GaBi (gallium bismide) in I4/m, No. 87, P = 4 GPa | r2SCAN | volume: 24.3 Å³/atom
mercury zinc sulfide HgZnS2 in Pnma, No. 62 | r2SCAN+rVV10 | nearest neighbours (Zn–S): 2.33 Å | nearest neighbours (Hg–S): 2.43 Å
magnesium niobium sulfide MgNb2S4 in Pnnm, No. 58 | r2SCAN | volume: 18.1 Å³/atom
C6F4S4 in P21/c, No. 14 | rVV10 | mean electron effective mass: 1.35 m_e